NaCaPuBr<sub>6</sub> (space group P-31c) by r2SCAN+U => E above hull 5 meV atom⁻¹, density 4.27 g/cc
WTe<sub>3</sub> (space group P2<sub>1</sub>/c) by r2SCAN+rVV10 => 5d-projected electron count per W site in the occupied bands 5.2, centroid of the occupied W 5d PDOS (E<sub>F</sub> = 0) -2.70 eV, 5s-projected electron count per Te site in the occupied bands 1.8, centroid of the occupied Te 5s PDOS (E<sub>F</sub> = 0) -11.77 eV, 5p-projected electron count per Te site in the occupied bands 4.1, centroid of the occupied Te 5p PDOS (E<sub>F</sub> = 0) -3.53 eV
V<sub>4</sub>OF<sub>11</sub> (space group P1) by r2SCAN+U => depth of the opposite-spin VBM below the overall VBM 3.16 eV, energy of the other spin channel's band edge above the conduction band minimum 1.16 eV
Bi<sub>4</sub>V<sub>2</sub>O<sub>11</sub> (space group P-1), bismuth self-interstitial, in the growth that favours it most by r2SCAN with HSE06 band edges (remark: further charges may be stable) => formation energy in the +3 charge state with the Fermi level at the valence band maximum -3.26 eV, formation energy in the +1 charge state with the Fermi level at the valence band maximum 1.78 eV
P63/mmc Ti2AlC(0001) on Pnna GeAsSe(001) by r2SCAN+rVV10 (remark: this method failed a lab check: work of separation) => W<sub>sep</sub> 2.53 J m-2
Ti<sub>2</sub>Fe<sub>3</sub>Al (space group P4/mmm), +3% uniaxial strain along [001] by HSE06 hybrid DFT => average DOS within approximately ±0.2 eV of the Fermi level 0.338 states/eV per atom
MgCdTe2 (space group Pmn21), Cd vacancy by r2SCAN+rVV10 with HSE06 band edges => ZPL energy for electron capture by the -1 charge state 1.22 eV, relaxation energy for electron capture in charge state -1 0.33 eV, mean phonon energy of the q → q − 1 electron-capture transition with q = -1 24 meV, lower limit of the Huang-Rhys parameter for electron capture at q = -1 13.7, classical energy barrier to non-radiative electron capture by the defect in charge state -1 0.60 eV, free-to-bound emission peak (radiative electron capture, initial q = -1) 0.89 eV
MgZr<sub>3</sub>N<sub>4</sub> (space group I4/mmm) by GGA-PBEsol => E<sub>f</sub> -1.74 eV per atom
MnHfO3 (space group P63cm), (10-10) surface by r2SCAN+U => surface energy per unit area 1.30 J m-2
ZnIn<sub>2</sub>Se<sub>2</sub>S<sub>2</sub> (space group P1), indium-on-zinc antisite, in the growth that favours it most by r2SCAN+rVV10 with HSE06 band edges => formation energy in the +1 charge state with the Fermi level at the valence band maximum -1.38 eV, formation energy in the 0 charge state with the Fermi level at the valence band maximum 0.77 eV, formation energy in the -1 charge state with the Fermi level at the valence band maximum 3.47 eV
SrIrSn3 (space group I4mm) by r2SCAN meta-GGA => elastic stiffness constant C<sub>11</sub> 123 GPa, elastic stiffness constant C<sub>12</sub> 40.2 GPa, elastic stiffness constant C<sub>13</sub> 59.1 GPa, elastic stiffness constant C<sub>33</sub> 120 GPa, elastic stiffness constant C<sub>44</sub> 22.8 GPa, elastic stiffness constant C<sub>66</sub> 30.5 GPa
Ba<sub>6</sub>AgGa<sub>2</sub> (space group Immm) by r2SCAN meta-GGA => closest Ga–Ga contact distance 2.54 Å, NN Ba–Ga separation 3.25 Å, NN Ba–Ag separation 3.54 Å
(100) Pt<sub>3</sub>V<sub>2</sub>S<sub>8</sub> surface (space group Pbam), outermost layer S, subsurface Pt, S, S, V and S, from the bulk band edges by HSE06 hybrid DFT => surface EA 4.66 eV
Y<sub>2</sub>Co<sub>2</sub>In (space group Immm) by r2SCAN meta-GGA => zz component of the Y electric-field-gradient tensor in its principal axis system 3.07 ×10²¹ V/m², EFG asymmetry parameter η at the Y site 0.42, zz component of the Co electric-field-gradient tensor in its principal axis system -2.23 ×10²¹ V/m², EFG asymmetry parameter η at the Co site 0.69, magnitude of C<sub>Q</sub>(Co) 22.7 MHz, Co NQR frequency ν<sub>NQR</sub> (highest line) 4.61 MHz
La2MoO6 (space group I41/acd), C on O's site, site 32g at 0.17 0.08 0.84 by HSE06 hybrid DFT => ε(+4/+3) − E<sub>v</sub> 1.17 eV, E<sub>c</sub> − ε(+4/+3) 2.83 eV, ε(+1/0) − E<sub>v</sub> 2.05 eV, E<sub>c</sub> − ε(+1/0) 1.95 eV, ε(0/−1) − E<sub>v</sub> 3.23 eV, E<sub>c</sub> − ε(0/−1) 0.77 eV
Ni<sub>7</sub>Pd<sub>5</sub> (space group C2/m) by r2SCAN meta-GGA => Bader partial charge averaged over Ni sites 0.20 e, Bader partial charge averaged over Pd sites -0.27 e
MnGaGe (space group P4/nmm), -0.8% uniaxial strain along [100] by GGA-PBEsol => calculated band gap 0.00 eV
RbTcO<sub>3</sub> (space group P-1) by r2SCAN meta-GGA => m<sub>e</sub>* at 8° from a 7.1 m_0, electron effective mass m<sub>e</sub>* (6° off the b-axis) 9.4 m_0, effective electron mass along c* 49 m_0
Ni<sub>2</sub>O(SO<sub>4</sub>) (space group C2/m) by r2SCAN+U => phonon cutoff frequency 1301 1/cm, highest LO phonon frequency at Γ 1298 1/cm, phonon band centre 456 1/cm, Debye temperature from the mean phonon frequency 876 K, widest phononic band gap 284 1/cm, E<sub>ZPE</sub> 84.9 meV atom⁻¹
Sc<sub>6</sub>Sn<sub>2</sub>O (space group P-3m1) by GGA-PBEsol => lowest optical phonon frequency at Γ (imaginary shown as negative) 108.1 1/cm, 300 K lattice-scattering resistivity in the basal plane 56.94 μΩ·cm, phonon resistivity ρ<sub>ph</sub> parallel to c at T = 300 K 82.72 μΩ·cm, EPC constant λ 0.323, electronic MFP λ<sub>e</sub> (T = 300 K) 3.030 nm
BaTiO3/BiAl0.5Sc0.5O3 on BaTiO3(001) by a dielectric-dependent hybrid + spin-orbit coupling (remark: this method failed a lab check: barrier for electrons) => conduction band offset ΔE<sub>c</sub> (positive if lower in the first layer) 0.515 eV
KTlFe<sub>2</sub>Br<sub>8</sub> (space group P-1) by r2SCAN+U+rVV10 shifted to the HSE06 gap => n(0) 1.91, ε<sub>inf</sub> 3.64, n at 589 nm 2.03, optical birefringence (λ → ∞) 0.066, birefringence at 589 nm 0.082, V<sub>d</sub> 8.0
Ag2AuSnSe4 (space group I-42m) by r2SCAN+rVV10 => interband contribution to ε<sub>2</sub> at 0.5 eV 8.5, interband contribution to ε<sub>2</sub> at 0.75 eV 12, interband contribution to ε<sub>2</sub> at 1 eV 7.4, interband contribution to ε<sub>2</sub> at 1.25 eV 3.3, interband contribution to ε<sub>2</sub> at 1.5 eV 4.3, interband contribution to ε<sub>2</sub> at 2 eV 5.9
V<sub>3</sub>GeN (space group Cmcm) by r2SCAN meta-GGA => zz component of the Ge electric-field-gradient tensor in its principal axis system 7.37 ×10²¹ V/m², EFG asymmetry parameter η at the Ge site 0.61, magnitude of C<sub>Q</sub>(Ge) 34.9 MHz, Ge NQR frequency ν<sub>NQR</sub> (highest line) 5.64 MHz, zz component of the N electric-field-gradient tensor in its principal axis system -1.21 ×10²¹ V/m², EFG asymmetry parameter η at the N site 0.54